First-principles data

monoclinic Hf₆AlGa₂N₃ (space group C2/m, monoclinic); PBEsol; volume of the unit cell: 365.8 Å³; number of atoms in the cell: 24
rhombohedral MgNb₂C (space group R3̄m, rhombohedral); r2SCAN+SOC; cell volume (hexagonal axes): 192.3 Å³; number of atoms in the cell: 12; volume per atom: 16.02 Å³
trigonal HfTa₃C₂As₂ (space group P3m1, trigonal); PBEsol; volume of the unit cell: 113.9 Å³; number of atoms in the cell: 8
orthorhombic CdZn₂Te₃ (space group Cmc2₁, orthorhombic); r2SCAN+rVV10; volume of the conventional unit cell (Z = 4): 724.6 Å³
tetragonal WPt₃ (space group P4/mmm, tetragonal); PBEsol; unit cell volume: 60.24 Å³; number of atoms in the cell: 4
orthorhombic Zr₃Ru₄Ge₄ (space group Immm, orthorhombic); PBEsol; cell volume: 357.4 Å³; number of atoms in the cell: 22
cubic Co₇Pt (space group Fm3̄m, cubic); r2SCAN; unit cell volume: 370.2 Å³; number of formula units Z: 4
HfRhAl (space group Pnma); r2SCAN; cell volume V: 202.1 Å³; number of atoms in the cell: 12
rhombohedral Rb₂Pd₃PtO₆ (space group R3̄m, rhombohedral); r2SCAN; unit cell volume (hexagonal axes, 36 atoms): 640.4 Å³; volume per atom: 17.79 Å³
rhombohedral BiAsFeAlO₆ (space group R3, rhombohedral); PET-OMat-S (machine-learned potential); unit cell volume (hexagonal axes): 379.7 Å³; number of atoms in the cell: 30
TlBiS2 (space group R-3m); r2SCAN; cell volume (hexagonal axes, Z = 3): 328.2 Å³
hauerite (MnS2) (space group Pa-3); OFR2; cell volume (12 atoms): 210.1 Å³
TaNbW2 (space group C2/m); PBEsol; conventional cell volume: 131.8 Å³; number of formula units Z: 2
rhombohedral LaMgPdAg (space group R3m, rhombohedral); r2SCAN; volume of the conventional unit cell (hexagonal axes, 12 atoms): 275.9 Å³
trigonal In₂GaP₂As (space group P3m1, trigonal); PET-OMat-S (machine-learned potential); unit-cell volume (6 atoms): 153.5 Å³
tetragonal HfPd₂Hg₂ (space group P4/nmm, tetragonal); r2SCAN+rVV10; volume of the conventional unit cell: 191.1 Å³; number of formula units Z: 2